formula  space group  functional  result
tetragonal Cu5Ag2  I4/mmm, no. 139  DFT-r2SCAN  interband part of Im ε(ω) at a photon energy of 0.5 eV 17; interband part of Im ε(ω) at a photon energy of 0.75 eV 16; interband part of Im ε(ω) at a photon energy of 1 eV 8.0; interband part of Im ε(ω) at a photon energy of 1.25 eV 3.1; interband part of Im ε(ω) at a photon energy of 1.5 eV 1.9; interband part of Im ε(ω) at a photon energy of 2 eV 5.7
orthorhombic Y2Fe5C4  Fmmm, no. 69  DFT-r2SCAN  interband part of Im ε(ω) at a photon energy of 3 eV 15; interband part of Im ε(ω) at a photon energy of 5 eV 9.1
tetragonal Sc4ZrN4  I4/m, no. 87  DFT-r2SCAN  interband part of Im ε(ω) at a photon energy of 3 eV 4.5; interband part of Im ε(ω) at a photon energy of 5 eV 5.3
cubic SrCu4Ag  F-43m, no. 216  DFT-r2SCAN  interband part of Im ε(ω) at a photon energy of 0.5 eV 57; interband part of Im ε(ω) at a photon energy of 0.75 eV 42; interband part of Im ε(ω) at a photon energy of 1 eV 35; interband part of Im ε(ω) at a photon energy of 1.25 eV 35; interband part of Im ε(ω) at a photon energy of 1.5 eV 18; interband part of Im ε(ω) at a photon energy of 2 eV 11
tetragonal Y5Te4S  I4/mmm, no. 139  r2SCAN+rVV10  interband part of Im ε(ω) at a photon energy of 3 eV 3.1; interband part of Im ε(ω) at a photon energy of 5 eV 8.9
cubic Zn4InSn  F-43m, no. 216  DFT-r2SCAN  interband part of Im ε(ω) at a photon energy of 3 eV 3.6; interband part of Im ε(ω) at a photon energy of 5 eV 0.83
LaMgZr2  P4mm  DFT-r2SCAN  interband part of Im ε(ω) at a photon energy of 0.5 eV 88; interband part of Im ε(ω) at a photon energy of 0.75 eV 62; interband part of Im ε(ω) at a photon energy of 1 eV 48; interband part of Im ε(ω) at a photon energy of 1.25 eV 40; interband part of Im ε(ω) at a photon energy of 1.5 eV 35; interband part of Im ε(ω) at a photon energy of 2 eV 23
orthorhombic Mg6Zn2Sn  Immm, no. 71  DFT-r2SCAN  interband part of Im ε(ω) at a photon energy of 0.5 eV 146; interband part of Im ε(ω) at a photon energy of 0.75 eV 71; interband part of Im ε(ω) at a photon energy of 1 eV 56; interband part of Im ε(ω) at a photon energy of 1.25 eV 43; interband part of Im ε(ω) at a photon energy of 1.5 eV 36; interband part of Im ε(ω) at a photon energy of 2 eV 21
tetragonal Ti4Nb4Zn  I4/mmm, no. 139  DFT-r2SCAN  interband part of Im ε(ω) at a photon energy of 3 eV 17; interband part of Im ε(ω) at a photon energy of 5 eV 9.9
tetragonal La2Rh4Ge3As  P-4m2, no. 115  DFT-r2SCAN  interband part of Im ε(ω) at a photon energy of 0.5 eV 58; interband part of Im ε(ω) at a photon energy of 0.75 eV 41; interband part of Im ε(ω) at a photon energy of 1 eV 35; interband part of Im ε(ω) at a photon energy of 1.25 eV 31; interband part of Im ε(ω) at a photon energy of 1.5 eV 19; interband part of Im ε(ω) at a photon energy of 2 eV 12
tetragonal CaLa2Pd4Sb3  P-4m2, no. 115  DFT-r2SCAN  interband part of Im ε(ω) at a photon energy of 0.5 eV 31; interband part of Im ε(ω) at a photon energy of 0.75 eV 24; interband part of Im ε(ω) at a photon energy of 1 eV 19; interband part of Im ε(ω) at a photon energy of 1.25 eV 17; interband part of Im ε(ω) at a photon energy of 1.5 eV 22; interband part of Im ε(ω) at a photon energy of 2 eV 17
tetragonal Ru2HfIn  P4/mmm, no. 123  DFT-r2SCAN  interband part of Im ε(ω) at a photon energy of 0.5 eV 30; interband part of Im ε(ω) at a photon energy of 0.75 eV 15; interband part of Im ε(ω) at a photon energy of 1 eV 8.7; interband part of Im ε(ω) at a photon energy of 1.25 eV 9.0; interband part of Im ε(ω) at a photon energy of 1.5 eV 13; interband part of Im ε(ω) at a photon energy of 2 eV 17
tetragonal VNi6Zn  P4/mmm, no. 123  DFT-r2SCAN  interband part of Im ε(ω) at a photon energy of 0.5 eV 43; interband part of Im ε(ω) at a photon energy of 0.75 eV 86; interband part of Im ε(ω) at a photon energy of 1 eV 66; interband part of Im ε(ω) at a photon energy of 1.25 eV 60; interband part of Im ε(ω) at a photon energy of 1.5 eV 73; interband part of Im ε(ω) at a photon energy of 2 eV 37
CaLaPd8B2  P6/mmm  DFT-r2SCAN  interband part of Im ε(ω) at a photon energy of 3 eV 13; interband part of Im ε(ω) at a photon energy of 5 eV 6.1
rhombohedral NbNi4Al3  R-3m, no. 166  DFT-r2SCAN  interband part of Im ε(ω) at a photon energy of 3 eV 14; interband part of Im ε(ω) at a photon energy of 5 eV 10
orthorhombic HfCu7Al5  Imm2, no. 44  DFT-r2SCAN  interband part of Im ε(ω) at a photon energy of 0.5 eV 97; interband part of Im ε(ω) at a photon energy of 0.75 eV 57; interband part of Im ε(ω) at a photon energy of 1 eV 35; interband part of Im ε(ω) at a photon energy of 1.25 eV 31; interband part of Im ε(ω) at a photon energy of 1.5 eV 25; interband part of Im ε(ω) at a photon energy of 2 eV 21
tetragonal Ni2AuIn  P4/mmm, no. 123  DFT-r2SCAN  interband part of Im ε(ω) at a photon energy of 0.5 eV 43; interband part of Im ε(ω) at a photon energy of 0.75 eV 78; interband part of Im ε(ω) at a photon energy of 1 eV 74; interband part of Im ε(ω) at a photon energy of 1.25 eV 39; interband part of Im ε(ω) at a photon energy of 1.5 eV 24; interband part of Im ε(ω) at a photon energy of 2 eV 16
orthorhombic Sc5Se4S  Immm, no. 71  DFT-r2SCAN  interband part of Im ε(ω) at a photon energy of 0.5 eV 21; interband part of Im ε(ω) at a photon energy of 0.75 eV 7.2; interband part of Im ε(ω) at a photon energy of 1 eV 4.9; interband part of Im ε(ω) at a photon energy of 1.25 eV 3.8; interband part of Im ε(ω) at a photon energy of 1.5 eV 3.4; interband part of Im ε(ω) at a photon energy of 2 eV 2.6
orthorhombic ScMgPd  Cmcm, no. 63  DFT-r2SCAN  interband part of Im ε(ω) at a photon energy of 0.5 eV 63; interband part of Im ε(ω) at a photon energy of 0.75 eV 42; interband part of Im ε(ω) at a photon energy of 1 eV 27; interband part of Im ε(ω) at a photon energy of 1.25 eV 24; interband part of Im ε(ω) at a photon energy of 1.5 eV 15; interband part of Im ε(ω) at a photon energy of 2 eV 11
orthorhombic Sc5Rh6In  Cmmm, no. 65  DFT-r2SCAN  interband part of Im ε(ω) at a photon energy of 0.5 eV 79; interband part of Im ε(ω) at a photon energy of 0.75 eV 53; interband part of Im ε(ω) at a photon energy of 1 eV 48; interband part of Im ε(ω) at a photon energy of 1.25 eV 32; interband part of Im ε(ω) at a photon energy of 1.5 eV 21; interband part of Im ε(ω) at a photon energy of 2 eV 12
ErPd2Si2  I4/mmm  DFT-r2SCAN  interband part of Im ε(ω) at a photon energy of 0.5 eV 34; interband part of Im ε(ω) at a photon energy of 0.75 eV 34; interband part of Im ε(ω) at a photon energy of 1 eV 31; interband part of Im ε(ω) at a photon energy of 1.25 eV 21; interband part of Im ε(ω) at a photon energy of 1.5 eV 15; interband part of Im ε(ω) at a photon energy of 2 eV 11
hexagonal CaZrAu2Ga2  P-6m2, no. 187  DFT-r2SCAN  interband part of Im ε(ω) at a photon energy of 0.5 eV 16; interband part of Im ε(ω) at a photon energy of 0.75 eV 5.5; interband part of Im ε(ω) at a photon energy of 1 eV 15; interband part of Im ε(ω) at a photon energy of 1.25 eV 21; interband part of Im ε(ω) at a photon energy of 1.5 eV 21; interband part of Im ε(ω) at a photon energy of 2 eV 19
monoclinic Ba6AsSe2Cl3  C2/m, no. 12  r2SCAN+rVV10  interband part of Im ε(ω) at a photon energy of 0.5 eV 0.39; interband part of Im ε(ω) at a photon energy of 0.75 eV 0.29; interband part of Im ε(ω) at a photon energy of 1 eV 0.22; interband part of Im ε(ω) at a photon energy of 1.25 eV 0.17; interband part of Im ε(ω) at a photon energy of 1.5 eV 0.16; interband part of Im ε(ω) at a photon energy of 2 eV 0.18
tetragonal Sr2Ir4ZnGa3  P-4m2, no. 115  DFT-r2SCAN  interband part of Im ε(ω) at a photon energy of 0.5 eV 62; interband part of Im ε(ω) at a photon energy of 0.75 eV 41; interband part of Im ε(ω) at a photon energy of 1 eV 32; interband part of Im ε(ω) at a photon energy of 1.25 eV 22; interband part of Im ε(ω) at a photon energy of 1.5 eV 25; interband part of Im ε(ω) at a photon energy of 2 eV 22